DFT results

GGA-PBEsol predicts that W<sub>3</sub>Rh<sub>5</sub> (Amm2, #38) (pressurized to 6 GPa) has a lowest q = 0 optical phonon frequency ν<sub>opt</sub> (minus sign if imaginary) of 105.2 cm⁻¹. LDA predicts that Mo<sub>3</sub>Ni (Pm-3n, #223) has an average DOS within approximately ±0.2 eV of the Fermi level of 0.999 states/eV per atom. r²SCAN gives Zn<sub>3</sub>GeTe<sub>2</sub>F<sub>6</sub> (C2, #5) a wavenumber ν̃ of the most intense IR line of 565 cm⁻¹, a band strength A of the most intense IR absorption of 649 km/mol, an infrared intensity sum of 3364 km/mol and a highest polar LO phonon frequency of 663 cm⁻¹. r²SCAN predicts that SrMgZnGa<sub>2</sub> (I-4m2, #119) (pressurized to 1 GPa) has a lowest q = 0 optical phonon frequency ν<sub>opt</sub> (minus sign if imaginary) of 97.33 cm⁻¹. r²SCAN gives Ta<sub>2</sub>V<sub>3</sub>Pt (P6<sub>3</sub>/mmc, #194) a G of 103 GPa, a Young's modulus of elasticity of 270 GPa, a ν of 0.31, a density of 13 g/cc, a modulus of hydrostatic compression of 234 GPa and a universal anisotropy index A^U of 0.06. r²SCAN+rVV10 predicts that CoAl(110) on TiC(001) (rock salt structure) has a W<sub>sep</sub> of 2.79 J/m^2, a min(W<sub>sep</sub>, 2γ_metal) of 2.79 J/m^2, an equilibrium wetting angle θ<sub>eq</sub> of 87 degrees and an interface distance d<sub>int</sub> of 1.58 Å. r²SCAN predicts that Mg3Ag7Ga2 (I4/mmm) has an E<sub>form</sub> of -0.12 eV per atom. r²SCAN predicts that Sc2PtSi2 (Immm) has a ρλ product along the least favorable axis of 30.3 ×10⁻¹⁶ Ω m². r²SCAN+rVV10 predicts that C<sub>7</sub>H<sub>8</sub>FNO<sub>2</sub>S (P2<sub>1</sub>/c, #14) has a magnitude of C<sub>Q</sub>(S) of 7.03 MHz, a highest-frequency S NQR line of 3.72 MHz, an EFG V<sub>zz</sub> (F) of 27.5 ×10²¹ V/m² and a η<sub>Q</sub>(F) of 0.15. r²SCAN+U+rVV10 predicts that Cs<sub>3</sub>SrMn<sub>2</sub>Br<sub>9</sub> (P-3m1, #164) has an electron effective mass in the ab plane of 0.45 m0 and an electron effective mass along c of 0.47 m0. HSE predicts that FrCeTe<sub>2</sub> (R-3m, #166) has a calculated band gap of 2.22 eV. r²SCAN predicts that SrLa<sub>2</sub>Si<sub>2</sub> (P4/mbm, #127) has an elastic stiffness constant C<sub>11</sub> of 89.9 GPa, an elastic stiffness constant C<sub>12</sub> of 44.4 GPa, an elastic stiffness constant C<sub>13</sub> of 27.6 GPa, an elastic stiffness constant C<sub>33</sub> of 100 GPa, an elastic stiffness constant C<sub>44</sub> of 38.2 GPa and an elastic stiffness constant C<sub>66</sub> of 40.8 GPa.